First-principles data

According to r2SCAN, PuCu₂Si₂ (plutonium copper silicide) (space group I4/mmm, tetragonal) has a density of states at the Fermi level with spin-orbit coupling of 0.51 per eV per atom.
At the r2SCAN level, L10 MnIr shows a density of states at the Fermi level with spin-orbit coupling of 0.46 per eV per atom and an E_coh with spin-orbit coupling of 5.28 eV atom⁻¹.